r2SCAN+rVV10 gives Pnma YAlO3(100) on Fm-3m Ag(110) (remark: an idealized interface; this method failed its lab check) an inverse interface capacitance (electronic and ionic response) of 1.9 m²/F and an additional equivalent oxide thickness (EOT) including ionic relaxation of 0.7 Å.

r2SCAN+rVV10 predicts that P63mc AlN(10-10) on P42/mnm IrO2(110) (remark: an idealized interface; this method failed its lab check) has an inverse interface capacitance (electronic and ionic response) of 0.7 m²/F and an additional equivalent oxide thickness (EOT) including ionic relaxation of 0.2 Å.

r2SCAN+rVV10 predicts that orthorhombic PbZrO3 (001) (distorted by relaxation)/hexagonal WC (10-10) (remark: it rests on a soft mode; an idealized interface; this method failed its lab check) has an inverse interface capacitance (electronic and ionic response) of 0.5 m²/F and an additional equivalent oxide thickness (EOT) including ionic relaxation of 0.2 Å.

r2SCAN+rVV10 predicts that trigonal La2O3 (0001)/hexagonal WN (10-10) (remark: an idealized interface; this method failed its lab check) has an inverse interface capacitance (electronic and ionic response) of -0.7 m²/F and an additional equivalent oxide thickness (EOT) including ionic relaxation of -0.2 Å.